First-principles data

Within HSE, Si substituting for Ga or In at the In$_{0.25}$Ga$_{0.75}$As/GaAs(001) interface (1.56×10¹⁴ per cm²) is found to have an energy to transfer the dopant from the GaAs interior to the interface of -0.07 eV, an energy to transfer the dopant from the In$_{0.25}$Ga$_{0.75}$As interior to the interface of 0.02 eV and an impurity transfer energy from bulk GaAs to bulk In$_{0.25}$Ga$_{0.75}$As of -0.09 eV.

Within r²SCAN, Zn$_{7}$P$_{10}$ (zinc phosphide) (Fdd2) is found to have a spontaneous polarisation of 23.6 μC cm⁻², a switching energy barrier ΔE (upper limit) of 22.4 meV per atom, an upper bound on the polar well depth of 22.4 meV per atom, an ideal polarisation reversal field (upper limit) of 14.9 MV/cm and a total-energy difference E(nonpolar reference) − E(polar) of 22.4 meV per atom.

Within N12, a KCdSbCl$_{6}$(11$\bar{2}$0) slab (P312) (6.8 Å film) is found to have a theoretical lowest direct band-gap energy E$_{dir}$ of 3.731 eV.

Within r²SCAN, NiRuAs$_{6}$ (nickel ruthenium arsenide) (C2/m) is found to have a number of 3d electrons per nickel atom in filled states of 8.7, a mean energy of the filled nickel 3d states measured from the Fermi level of -2.84 eV, a number of 4d electrons per ruthenium atom in filled states of 7.4, a mean energy of the filled ruthenium 4d states measured from the Fermi level of -2.45 eV, a number of 4s electrons per arsenic atom in filled states of 1.7 and a mean energy of the filled arsenic 4s states measured from the Fermi level of -11.11 eV.

Within r²SCAN, Sr$_{2}$Si$_{5}$N$_{8}$ (Cc) is found to have a shear modulus G of 101 GPa and a modulus of elasticity in tension of 253 GPa.

Within r²SCAN+rVV10, SrZnSb (strontium zinc antimonide) (C2/m) is found to have a 44 component of the elastic stiffness tensor in Voigt notation of 8.5 GPa, a 55 component of the elastic stiffness tensor in Voigt notation of 20.6 GPa, a 66 component of the elastic stiffness tensor in Voigt notation of 29.1 GPa, a 15 component of the elastic stiffness tensor in Voigt notation of -3.8 GPa, a 25 component of the elastic stiffness tensor in Voigt notation of -3.4 GPa and a 35 component of the elastic stiffness tensor in Voigt notation of 0.2 GPa.

Within GGA-PBEsol, LiInS$_{2}$ (lithium indium sulfide) (I4$_{1}$/amd) is found to have a C$_{33}$ of 80.97 GPa, a C$_{44}$ of 34.29 GPa, a VRH Poisson's ratio of 0.223, a v$_{L}$ (polycrystal) of 4.949 km s⁻¹, a shear sound speed (polycrystalline) of 2.955 km s⁻¹ and an elastic Debye temperature θ$_{D}$ of 367.8 K.

Within DFT-LDA, ScRhGeAl$_{4}$ (P4/mmm) is found to have a mean atomic volume of 16.2 A^3/atom.

Within r²SCAN+rVV10, C$_{12}$H$_{12}$N$_{2}$S$_{2}$ (P2$_{1}$/c) is found to have a theoretical electronic band gap of 2.91 eV.

InAlPAs (P3m1) (+3% uniaxial strain along [1-100]) was studied in M11, where its theoretical electronic band gap equals 5.59 eV.

Within HSE, Cs$_{2}$TcCl$_{2}$F$_{4}$ (C2/m) is found to have a theoretical minimum direct band gap of 3.92 eV.

Within r²SCAN, intermetallic Ti$_{2}$WPd (P4/mmm) is found to have an orbital-resolved DOS at E$_{F}$ for Ti 3d (eV⁻¹ per Ti atom) of 0.61, an orbital-resolved DOS at E$_{F}$ for W 5d (eV⁻¹ per W atom) of 0.69 and an orbital-resolved DOS at E$_{F}$ for Pd 4d (eV⁻¹ per Pd atom) of 0.18.

ZnIn2F4 (P21/m) was studied in HSE, where its theoretical electronic band gap equals 1.39 eV.

intermetallic FeCoAl (P6$_{3}$/mmc) was studied in PBEsol+DMFT, where its largest long-lived d-shell local moment in the paramagnetic state equals 1.869 μ_B, its largest instantaneous d-electron local moment equals 2.335 μ_B and its quasiparticle mass enhancement equals 3.735.

Within r²SCAN, intermetallic La$_{2}$RhCuAu (P2$_{1}$/m) is found to have a color coordinate L* of 77, a CIE 1976 a* coordinate of 1, a color parameter b* of 2 and a C* (CIELAB color) of 3.

RbTlCdS$_{3}$ (rubidium thallium cadmium sulfide) (Cc) was studied in r²SCAN+rVV10, where its total magnetic moment per atom equals 0.00 μB per atom.